## InNa₂NpSe₄ (space group P2/m), recoil-free γ-ray resonance absorption by neptunium-237
r²SCAN+rVV10 results
neptunium isomer shift referenced to NpAl₂: 18 mm/s

## Ba₂CaNpS₆ (space group P2₁/c), recoil-free γ-ray resonance absorption by neptunium-237
r²SCAN+rVV10 results
neptunium isomer shift referenced to NpAl₂: -37 mm/s

## NpCuPO (space group P4/nmm), 237Np Mössbauer spectrum
r2SCAN results
neptunium isomer shift referenced to NpAl₂: 5 mm/s

## RbNpF6 (space group R-3), 237Np Mössbauer spectrum
r2SCAN results
neptunium isomer shift referenced to NpAl₂: -39 mm/s